Computed values

Ga8CoLu2 (No. 123) by DFT (r2SCAN) => total spin moment per formula unit 0.00 μB